Computed values

At the r2SCAN+rVV10 level, C15H16O4 (space group P21, #4) shows a formation energy of -0.2 eV per atom.

According to PBE+U, BiVO3 (space group Pnma, #62) has a formation energy of -2.1 eV per atom.

According to r2SCAN+U, Li6NiO4 (space group Pmmn) has a formation energy of -1.8 eV per atom.

At the r2SCAN+DMFT at 600 K with a fixed double counting level, Co5Ti7N6 (space group P4/mmm) (double counting: fixed, bands: r2scan, kelvin: 600) shows a magnetic ions' share of the states at the poorer edge of the gap by DMFT, taken as 0 if there is no gap or a wide band sets it of 0.00 %.

According to r2SCAN+U, V4MgO10 (space group P-1, #2) (T/K = 600) has a lattice thermal conductivity of 4.4 W/(m K), an isotopically pure lattice thermal conductivity of 4.4 W/(m K), a lattice thermal conductivity in 100 nm grains of 3.5 W/(m K), a lattice thermal diffusivity of 1.4 mm²/s, an isochoric heat capacity of 3.09 MJ/(m³ K) and a heat capacity weighted anharmonic linewidth percent of frequency of 4.1.

According to HISS, NbBiO4 (space group Cmc21, #36) (remark: doubtful) has an electron effective mass of 0.94 electron masses.

According to DFT-r2SCAN, monoclinic GaAlO3 (space group C2/m) has a band gap's slope at 300 K (by thermal expansion) of -0.12 meV/K, a band gap's zero point shift (by thermal expansion) of -69 meV and a band gap's shift at 300 K (by thermal expansion) of -85 meV.

At the DFT-r2SCAN level, Ni2ZnGe (space group Fm-3m) shows a shear modulus of 42.3 GPa, a Young's modulus of 117 GPa, a Poisson ratio of 0.39, a density of 8.99 g/cm³, a hydrostatic bulk modulus of 177 GPa and a universal anisotropy index of 5.1.

At the DFT-r2SCAN level, AlCuAu2 (space group I-4m2, #119) shows an interband ε2 (3 eV) of 11 and an interband ε2 (5 eV) of 5.8.

According to mBEEF, LiNi2 (space group P-3m1, #164) (remark: doubtful) has a magnetic moment of 0.4 μB per atom.

According to rSCAN, PtPd2V (space group P4/mmm, #123) ((100)-plane biaxial strain: -0.8%) has a density of states within about 0.2 eV of the Fermi level of 0.888 states/eV per atom, a mean Fermi velocity of 2.860 10⁵ m/s, a spin polarisation near the Fermi level of 69.66 % and a largest spin moment on one atom of 1.645 μB.

According to DD-RSH-CAM, H in an interstitial position (H_{i}) in InSbSe (space group Cm, #8) has a transition level above valence band (+1/-1) of 1.32 eV and a transition level below conduction band (+1/-1) of 0.45 eV.

According to r2SCAN+rVV10, Ac3NaSe4 (space group Cmmm, #65) has a formation energy of -2.1 eV per atom.

At the HSE06+BSE level, SnCl2F (space group I4/mmm, #139) (at 2 GPa) shows a binding energy of the lowest direct exciton of 0.582 eV and an energy of the lowest bright exciton of 2.297 eV.

At the DFT-r2SCAN level, Al2ZnCu4Ti (space group P4/mmm, #123) shows an interband ε2 (3 eV) of 15 and an interband ε2 (5 eV) of 9.5.

At the DFT-r2SCAN level, Pd8Ge2Se (space group C2/m, #12) shows a field gradient Vzz (Ge) of -1.62 ×10²¹ V/m², a field gradient's asymmetry (Ge) of 0.29, a quadrupole coupling size (Ge) of 7.69 MHz, a highest NQR line (Ge) of 1.27 MHz, a field gradient Vzz (Se) of 2.77 ×10²¹ V/m² and a field gradient's asymmetry (Se) of 0.24.

At the r2SCAN+rVV10 with HSE06 band edges level, a missing Se atom (v_{Se}) in Al2TeSe2 (space group I41md, #109) (under the most favorable growth conditions for the defect) shows a formation energy with Fermi level at valence band top (charge +2) of -0.01 eV, a formation energy with Fermi level at valence band top (charge +1) of 1.71 eV, a formation energy with Fermi level at valence band top (charge 0) of 1.74 eV, a formation energy with Fermi level at valence band top (charge -1) of 3.76 eV and a formation energy with Fermi level at valence band top (charge -2) of 6.37 eV.

According to DFT-HSE06, SnNa2F4 (space group C2/c, #15) has a calculated band gap of 5.4 eV.

At the DFT-r2SCAN level, Au2CaSi2 (space group Fmmm, #69) shows a calculated band gap of 0.0 eV.

At the DFT-r2SCAN level, Zr4Si3Sb5 (space group P-4m2, #115) shows a mean interband ε2 from 800 to 2500 nm of 16.

According to DFT-r2SCAN, AlMg2AgS4 (space group I-42m, #121) has a percent change of axes for 1 percent of volume (a) of 0.30 and a percent change of axes for 1 percent of volume (c) of 0.40.

According to DFT-HSE06, ScLaSrO4 (space group I4mm, #107) has a calculated band gap of 4.8 eV.

At the DFT-r2SCAN level, SnMg2GeP4 (space group I-4, #82) (T/K = 600) shows a cubic forces at classical thermal displacements percent of harmonic of 24, a four phonon percent of heat carrying phonons scattering of 13 and a tunnelling percent of conductivity of 2.

According to DFT-r2SCAN, the Au 4f core level of delta-SnAu (space group P63/mmc, #194) (reference: gold, in space group 225) has a binding energy from the Fermi level of 84.83 eV, a binding energy shift of 0.83 eV, an initial state part of the shift of 0.84 eV and a screening part of the shift of -0.02 eV.

At the DFT-r2SCAN level, Ga4Ta3 (space group Immm, #71) shows a density of states within about 0.4 eV of the Fermi level of 0.431 states/eV per atom and a highest zone-centre vibration of the computed cell of 279.9 cm⁻¹.

At the DFT-r2SCAN level, Pb3U (space group Pm-3m, #221) shows a mean Bader basin volume (U) of 25.1 Å³ and a mean Bader basin volume (Pb) of 29.9 Å³.

At the r2SCAN+U level, MoHf2O6 (space group P-1, #2) shows a calculated least direct gap of 1.57 eV and a calculated band gap with spin-orbit coupling of 1.54 eV.

At the DFT-HSE06 level, RhSeBr (space group C2/m) shows a calculated layer band gap of 2.34 eV.

According to DFT-r2SCAN, InZnHf (space group P-6m2, #187) has a colour CIELAB (L*) of 74, a colour CIELAB (a*) of 1, a colour CIELAB (b*) of 2 and a colour CIELAB (C*) of 2.

At the r2SCAN+U and HSE06 level, MnInF5 (space group C2/c) shows a strongest infrared line of 540 cm-1, a strongest infrared line's intensity of 449 km/mol, a total infrared intensity of 1693 km/mol and a highest polar longitudinal frequency of 636 cm-1.

According to r2SCAN+rVV10, MgZn3O4 (space group Cm) has a formation energy of -2.0 eV per atom.

At the DFT-HSE06 level, ZnMgCs2As2 (space group Ibam, #72) shows a calculated band gap of 1.3 eV.